Calculated properties

DFT (PBEsol) run on W2AlSi3 (space group P4mm) finished: volume of the conventional unit cell = 82.56 Å³, number of formula units Z = 1
r2SCAN meta-GGA run on ZrV3N4 (space group Pm-3m) finished: unit-cell volume (Z = 1) = 77.18 Å³, volume per atom = 9.647 Å³